## LaLu3O4F4 (space group Imm2)
DFT (r2SCAN) results
lowest optical phonon at the zone centre (negative if imaginary): 24.11 cm⁻¹
mean electronic relative permittivity: 3.499
long-wavelength refractive index (mean over directions): 1.871

## TaIrCu4 (space group F-43m)
DFT (r2SCAN) results
lowest optical phonon at the zone centre (negative if imaginary): 99.07 cm⁻¹

## GaAlNAs (space group P-4m2), on the lattice of GaAlNP
DFT (PBEsol) results
lowest optical phonon at the zone centre (negative if imaginary): 64.16 cm⁻¹

## SiO2 (silica) (space group Ibam)
DFT (PBEsol) results
lowest optical phonon at the zone centre (negative if imaginary): -41.19 cm⁻¹
mean electronic relative permittivity: 2.423
long-wavelength refractive index (mean over directions): 1.556
measured: SiO2 (α-cristobalite): refractive index 1.484 (single value); SiO2 (α-quartz, P3121): electronic permittivity 2.4

## ZrPtGa (space group P63/mmc)
DFT-LDA results
lowest optical phonon at the zone centre (negative if imaginary): 70.65 cm⁻¹

## VRuPtAu (space group Pmmm)
DFT (PBEsol) results
lowest optical phonon at the zone centre (negative if imaginary): 28.02 cm⁻¹

## TiPt2S2Se4 (space group P3m1)
r2SCAN+D3(BJ) results
lowest optical phonon at the zone centre (negative if imaginary): 21.62 cm⁻¹

## Cu2GaAlTe4 (space group I-4)
PET-OMAD-S+D3(BJ) (machine-learned potential) results
lowest optical phonon at the zone centre (negative if imaginary): 44.28 cm⁻¹